| crystal | space group | theory | remark | highest optical phonon frequency at Γ [cm-1] |
|---|---|---|---|---|
| magnesium metaphosphate | C2/c | r2SCAN+rVV10 | without LO-TO splitting | 1351 |